Simulation summary

Rb$_2$CsSb$_2$Br$_9$ (P-3m1); r2SCAN+rVV10; hole mass (in the ab plane): 2.0 m_e; hole mass (along c): 0.37 m_e
α-BaZr(PO4)2 (C2/m), (001) surface, ending in half a plane of Ba over O; r2SCAN; outer atoms move out from slab middle (Ba): -0.33 Å
BaAg6Se4 (I4/mmm); r2SCAN; mean Bader charge (Ag): 0.30 e; mean Bader charge (Ba): 1.46 e; mean Bader charge (Se): -0.81 e
Al$_2$SbBi (P-4m2); r2SCAN; highest zone-centre vibration of the computed cell: 330.3 cm⁻¹